Calculations on Ge7Se6Te (space group C2/m) with WC yield a unit cell volume (Z = 2) of 643.3 Å³.